crystal; space group; system; measured; functional; remark; result
8H-zinc sulphide; -; -; -; r2SCAN meta-GGA; -; "temperature derivative of thermal pressure in the a direction at 300 K 1.6 MPa/K; thermal pressure coefficient along the b axis at 300 K 1.6 MPa/K; thermal pressure slope ∂Pth/∂T along c at 300 K 1.6 MPa/K"
F13 K1 Sb4; I4/m; -; F13 K1 Sb4 (I-4): density = 4.32 g/cm³ (measured density); r2SCAN+rVV10; -; "distance to the convex hull 63 meV atom⁻¹; energy of cohesion 3.87 eV/atom; crystal density 4.70 g/cm^3; heat of formation with spin-orbit effects included -2.547 eV/atom"
NaCo2(SeO4)2(OH)·H2O; Cm; -; -; r2SCAN+U; -; "mean Bader basin volume V_Bader of Na 9.0 Å³; mean Bader basin volume V_Bader of Co 9.3 Å³; mean Bader basin volume V_Bader of H 1.4 Å³; mean Bader basin volume V_Bader of Se 8.1 Å³; mean Bader basin volume V_Bader of O 14.6 Å³"
O1-cobalt dioxide; -; at 300 K; -; r2SCAN+U+rVV10; -; "median heat-carrier speed in the most thermally conductive direction 4.3 km s⁻¹; median lifetime of phonons carrying heat along the best-conducting direction 18 ps"
double perovskite Cs2NaTbCl6; -; -; -; r2SCAN+rVV10; 4f levels left out; "rate of change of the band gap with pressure -15.0 meV/GPa; theoretical volume deformation potential of the band gap aV 0.37 eV; theoretical V(∂Eg^dir/∂V) 0.37 eV; bulk modulus under hydrostatic loading 24.6 GPa"
Mg8RhCu2; C2/m; -; -; r2SCAN meta-GGA; -; "occupation n_4d per Rh atom 9.0; occupied Rh 4d band centre relative to EF -2.09 eV; occupation n_3d per Cu atom 9.9; occupied Cu 3d band centre relative to EF -3.20 eV"
BaTe(100)/SrZrN2(10-14) heterointerface; -; -; -; r2SCAN+rVV10 with HSE06 band edges; -; "valence band step from SrZrN2 to BaTe -0.373 eV; conduction band step from SrZrN2 to BaTe 0.524 eV"
As2 In6 N3 P1; P31m; -; -; AM05; -; DOS within ~0.4 eV of EF 0.146 states/eV per atom
Al1 In3 N6 Sc2; Cmmm; -; -; EV93; -; "average high-frequency dielectric constant 8.607; static refractive index n(0) averaged over directions 2.934"
Rb4H4Te2O10·10H2O; P-1; hole-type charge carriers; -; r2SCAN with spin–orbit coupling; The holes are so heavy that they may hop rather than move in bands, which the calculation assumes; "maximum power factor per unit relaxation time (PF/τ) at 300 K 0.86 ×10¹⁰ W/(m K² s); maximum power factor per unit relaxation time (PF/τ) at 600 K 1.1 ×10¹⁰ W/(m K² s); maximum power factor per unit relaxation time (PF/τ) at 900 K 1.3 ×10¹⁰ W/(m K² s)"
MgTi4InC2; P-6m2; -; -; r2SCAN meta-GGA; -; "Drude plasma energy ħΩ_p 3.65 eV; rms Fermi velocity ⟨v_F²⟩^(1/2) 4.40 ×10⁵ m/s; figure of merit ρ0λ 17.2 ×10⁻¹⁶ Ω m²; smallest principal plasma frequency 1.62 eV; maximum Drude plasma frequency 4.32 eV; ρλ along the most favorable axis 12.5 ×10⁻¹⁶ Ω m²"
O6 Pt2 Sn1; C2/m; -; -; SevenNet-l3i5+D3(BJ) (machine-learned potential); -; "modulus of rigidity (Hill average) 34.95 GPa; polycrystalline Young's modulus (Hill) 89.30 GPa; Poisson's ratio (Hill) 0.277"
Mg3HgTe4; P-43m; -; -; rMGGAC; -; theoretical energy gap 2.30 eV
F3 O3 V2; P1; -; -; r2SCAN+U; -; "Pugh ratio (K/G) 0.69; longitudinal acoustic velocity 5.00 km s⁻¹; shear-wave speed cs 3.52 km s⁻¹; average sound velocity 3.82 km s⁻¹; Debye temperature 490 K; minimum lattice thermal conductivity 1.2 W/(m·K)"
Hf(S0.2405Se0.7595)2; P-3m1; random solid solution; -; HSE06 hybrid DFT; -; "Ec(M) − E_VBM 1.45 eV; separation between the VBM and the conduction-band edge close to wave vector (0, 0.29, 0.26) 1.67 eV"
Ba1 Rh2 Zn2; I4/mmm; neutral Rh_i, 25-atom cell, from the pure elements; -; r2SCAN meta-GGA; -; energy of formation 0.89 eV
Au4 Mg4 Sc3; Immm; -; -; r2SCAN meta-GGA; -; formation energy per atom -0.61 eV/atom
YNiPdSn; F-43m; -; -; r2SCAN meta-GGA; -; N(EF) 0.56 per eV per atom
C19 Er10 Ru10; Cm; -; -; r2SCAN meta-GGA; -; "ε1 at 633 nm 12; absorptive part ε2 of the complex permittivity for 633 nm light 13"
In4 Sb3 Se1; I-42m; -; -; r2SCAN+rVV10; -; "nearest-neighbour In–Se distance 2.77 Å; nearest-neighbour In–Sb distance 2.84 Å"
Au2 Cu1 Sn4; C2/m; neutral v_Sn (5-fold site), 28-atom cell; -; GGA-PBEsol; -; DOS within ~0.4 eV of EF 0.398 states/eV per atom
Cd3 S1 Sn3 Te5; Cm; -; -; PET-OMAD-S (machine-learned potential); -; frequency of the lowest Γ-point optical mode (negative values denote imaginary frequencies) 33.65 cm-1
Hg2 In1 K1 S4; I222; -; -; r2SCAN+rVV10 shifted to the HSE06 gap; -; "n(0) 2.33; high-frequency relative permittivity 5.44; refractive index n (λ = 589 nm) 2.48; optical anisotropy Δn in the long-wavelength limit 0.402; Δn(589 nm) 0.479; V-number 12"
Ca1 Mg2 Sn3; Cmmm; -; -; r2SCAN meta-GGA; -; B0 47 GPa
C14H15BrClN3O3; P-1; -; -; r2SCAN+rVV10 shifted to the HSE06 gap; -; "theoretical absorption threshold measured from the band-gap energy 0.04 eV; direct optical absorption onset E_onset at 10 μm⁻¹ 1.86 eV; ideal PCE at 0.5 μm absorber thickness (direct transitions only) 25.0 %"
palladium disulfide; Pnnm; -; -; r2SCAN meta-GGA; -; "unscreened free-carrier plasma energy ħω_p 4.44 eV; minimum Drude plasma frequency over polarization directions 4.04 eV; position of the lowest plasmon resonance 3.99 eV; width Δ(ħω) of the transparency band above the plasmon 0.00 eV; αs (opaque sample) 45 %; T_vis of a 10 nm film 55 %"
As2 Cs1 P1 Zn4; P4/mmm; -; -; HSE06 hybrid DFT; -; theoretical energy gap 0.50 eV
Cs2 Pd2 Se4 U1; C2/m; -; -; r2SCAN+rVV10; -; N(EF) 0.63 per eV per atom
BaS(100)/Ca3GeO(100) heterointerface; -; -; -; r2SCAN+rVV10 with HSE06 band edges; -; "valence band step from Ca3GeO to BaS -3.47 eV; conduction band step from Ca3GeO to BaS -1.02 eV"
O8 P2 Sr1 Zr1; P-1; at 300 K; -; r2SCAN meta-GGA; -; "a-axis lattice thermal conductivity 2.2 W/(m·K); lattice thermal conductivity κl in the b direction 1.7 W/(m·K); κL along c 1.6 W/(m·K)"
cubic BAs; F-43m; -; zone-centre TO phonon = 695 cm⁻¹ (zinc blende, Raman scattering); GGA-PBEsol; -; Γ-point TO mode frequency 691 cm-1
NpNb2O8; C2/m; -; -; HSE06 hybrid DFT; -; size of the largest magnetic moment inside any neptunium atomic sphere 0.83 μB